{"formula": "Ag3F4", "sg": "I-42d, No. 122", "xc": "r2SCAN and HSE06", "static k value": 13}
{"formula": "Ba2MgCdZn2Se6", "sg": "C2/m", "case": "+1.6% biaxial strain in the (010) plane, other dimensions held", "xc": "PBEsol", "static k value": 17}
{"formula": "CuAg2C3N3S3", "sg": "Cm", "case": "+1.2% biaxial strain in the (001) plane", "xc": "PBEsol", "static k value": 6}
{"formula": "BaB5O7F3", "sg": "Cmc2_1, No. 36", "xc": "r2SCAN", "static k value": 5}